formula	case	functional	energy relative to the main interface site (in place of Ga, in the interior of GaAs) [eV]	energy relative to the main interface site (in place of Ga, in the seventh atomic layer of GaAs) [eV]	energy relative to the main interface site (in place of Ga, in the third atomic layer of GaAs) [eV]	energy relative to the main interface site (in place of Ga, in the first atomic layer of GaAs) [eV]	energy relative to the main interface site (in place of Ga, in the second atomic layer of In0.25Ga0.75As) [eV]	energy relative to the main interface site (in place of Ga, in the interior of In0.25Ga0.75As) [eV]
germanium substituted for gallium or indium at the interface between In₀.₂₅Ga₀.₇₅As and the GaAs(001) substrate	at a coverage of 1.56 × 10¹⁴ atoms cm⁻²	r²SCAN	0.04	0.04	0.00	0.00	0.00	-0.04